DFT results

PbS₂ (space group #164) was studied in r²SCAN+rVV10, where its conventional cell volume (3 atoms) equals 72.84 Å³.
Sc₂Ru₄SnTe (space group #123) was studied in DFT (r2SCAN), where its conventional cell volume (8 atoms) equals 128.2 Å³.
In₃Al₃P₅N (space group #156) was studied in DFT (r2SCAN), where its conventional cell volume equals 254.7 Å³, its number of atoms in the cell equals 12 and its volume per atom equals 21.23 Å³.
ZrFe₂Cu (space group #160) was studied in DFT (r2SCAN), where its conventional cell volume (hexagonal axes) equals 1530 Å³ and its number of atoms in the cell equals 108.
Si₂GeO₆ (space group #5) was studied in RPBE, where its conventional cell volume (18 atoms) equals 256.6 Å³.
Within DFT (r2SCAN), Li₂InBS₄ (space group #82) is found to have a conventional cell volume (Z = 2) of 301.1 Å³.
Within DFT (PBE), Hg2CuTi-type Mn₂CoGe is found to have a conventional cell volume (Z = 4) of 188.5 Å³ and a volume per atom of 11.78 Å³.
Nb₃SnC (space group #63) was studied in PET-OMat-S (machine-learned potential), where its conventional cell volume (Z = 4) equals 330.3 Å³.